DFT results

Mn₃HgS₂Te₂ in Cm
functional: r²SCAN
unit-cell volume (Z = 4): 857.7 Å³

LiBa2Zn16 in R3m
functional: r2SCAN+rVV10
cell volume V (hexagonal axes): 983.8 Å³
number of atoms in the cell: 57

silver sulfide Ag₂S in Cmcm
functional: HSEsol
conventional cell volume: 244.3 Å³
number of formula units Z: 4

Ba2Al2Se5 in I-42m
functional: r²SCAN
cell volume: 552.1 Å³
number of atoms in the cell: 18
volume per atom: 30.67 Å³

Nb-Ag compound Nb₂Ag in I4/mcm
functional: r²SCAN
volume of the conventional unit cell (12 atoms): 218.9 Å³
volume per atom: 18.24 Å³

W5Ge3 in I4/mcm
functional: r²SCAN
cell volume V: 483.5 Å³
number of atoms in the cell: 32

IrNi3SiGe3 in Pm
functional: r²SCAN
volume of the conventional unit cell (Z = 1): 108.8 Å³

TlAlPt₄P₃I₃ in P3m1
functional: GGA-PBE
remark: doubtful: it relaxed to a cell whose proportions differ from the given one's by over 8%
unit cell volume: 288.5 Å³
number of formula units Z: 1

Cu₂SrGeSe₄ in Pmn2₁
functional: r2SCAN+rVV10
unit cell volume (16 atoms): 388.5 Å³

chromium tungsten molybdenum nitride Cr₂WMoN₄ in P3m1
functional: GGA-PBEsol
remark: doubtful
unit cell volume: 143.2 Å³
number of formula units Z: 2
volume per atom: 8.947 Å³

ruthenium iridium silicide RuIr₂Si₆ in I4/mmm
functional: PET-OMat-S (machine-learned potential)
volume of the conventional unit cell (Z = 2): 280.7 Å³

molybdenum tungsten manganese silicide MoW₂Mn₆Si₃ in C2/m
functional: HSEsol
unit-cell volume (24 atoms): 276.9 Å³
volume per atom: 11.54 Å³

lanthanum lutetium tantalum oxide LaLuTa₂O₈ in C2
functional: r2SCAN+rVV10
cell volume: 304.2 Å³
number of formula units Z: 2

W₂GeSi₃ in Cm
functional: r²SCAN
unit cell volume (12 atoms): 166.0 Å³

zirconium titanium cobalt nitride Zr₂Ti₄Co₃N₃ in C2/c
functional: r²SCAN
conventional cell volume: 598.6 Å³
number of formula units Z: 4
volume per atom: 12.47 Å³

HfTi3AlN3 in P-6m2
functional: PET-OMat-S (machine-learned potential)
volume of the conventional unit cell (16 atoms): 193.3 Å³
volume per atom: 12.08 Å³